First-principles data

Ru₂Ag₃AuO₁₀ (Pmm2) by r2SCAN+D3(BJ) -> cell volume (16 atoms) 233.9 Å³, volume per atom 14.62 Å³
Sc₂HfGeSe₆ (R3̄) by r2SCAN -> cell volume (hexagonal axes, Z = 3) 762.9 Å³
WPt₄Pd (Pmmm) by r2SCAN -> cell volume (6 atoms) 91.19 Å³
Np₂Rh₂Sn (P4/mbm) by PET-OMat-S (machine-learned potential) -> cell volume (10 atoms) 207.8 Å³